Hf15NbGe16 (Cm) by a learned potential, quasi-harmonic to first order, at constant pressure, without any electrons' part, on a structure that the potential relaxed and DFT didn't -> molar heat capacity C_p at 300 K using a machine-learning force field 765 J/(mol K)
Y2Co3IrP4 (P-4m2) by r2SCAN meta-GGA -> hull distance 37 meV atom⁻¹, atomisation energy per atom 5.34 eV/atom, Fermi-level density of states 0.29 per eV per atom, bare electronic specific heat coefficient γ 6.8 mJ/(mol K²), density ρ 7.86 g/cc, formation enthalpy with spin-orbit coupling -1.032 eV/atom
Ru2GaAs (P4/mmm) by r2SCAN meta-GGA -> hull distance 98 meV atom⁻¹, atomisation energy per atom 4.81 eV/atom, Fermi-level density of states 0.23 per eV per atom, bare electronic specific heat coefficient γ 2.20 mJ/(mol K²), density ρ 10.5 g/cc
CsTaTe3 (P63/mmc) by PBEsol+DMFT at 600 K with a fixed double counting -> minimum of the magnetic-ion character at the VBM and at the CBM (DMFT, 0 if gapless or if the gap is set by a wide band) 0.00 %, electronic heat capacity coefficient by DMFT 2.90 mJ/(mol K²)
Cr4CN (I-4m2) by PBEsol+DMFT -> Sommerfeld constant 20.478 mJ/(mol K²)
Ti3Ir2Zn3 (P-62m) by PBEsol+DMFT -> Sommerfeld constant 11.872 mJ/(mol K²)
Pd3Ga (P63/mmc) by PBEsol+DMFT -> Sommerfeld constant 3.080 mJ/(mol K²)
Sc4SbPSe2 (P2/m) by r2SCAN meta-GGA -> hull distance 58 meV atom⁻¹, atomisation energy per atom 5.01 eV/atom, Fermi-level density of states 0.46 per eV per atom, bare electronic specific heat coefficient γ 8.64 mJ/(mol K²), density ρ 4.78 g/cc, formation enthalpy with spin-orbit coupling -1.619 eV/atom
DyPaNi2B8 (I4/mmm) by r2SCAN, harmonic, at constant volume -> harmonic phonon specific heat C_ph at 298 K using the r2SCAN functional 197 J/(mol K)
YNiSn4 (Cmmm) by r2SCAN meta-GGA -> hull distance 55 meV atom⁻¹, atomisation energy per atom 3.98 eV/atom, Fermi-level density of states 0.37 per eV per atom, bare electronic specific heat coefficient γ 5.16 mJ/(mol K²), density ρ 7.41 g/cc, formation enthalpy with spin-orbit coupling -0.346 eV/atom
Pd4CuAgAu2 (P4/mmm) by r2SCAN meta-GGA -> hull distance 21 meV atom⁻¹, atomisation energy per atom 3.84 eV/atom, Fermi-level density of states 0.49 per eV per atom, bare electronic specific heat coefficient γ 9.20 mJ/(mol K²), density ρ 13.32 g/cc, formation enthalpy with spin-orbit coupling -0.096 eV/atom
CaMg2Zn2Sn2 (R-3m) by r2SCAN meta-GGA -> hull distance 101 meV atom⁻¹, atomisation energy per atom 2.41 eV/atom, Fermi-level density of states 0.18 per eV per atom, bare electronic specific heat coefficient γ 2.94 mJ/(mol K²), density ρ 4.82 g/cc, formation enthalpy with spin-orbit coupling -0.275 eV/atom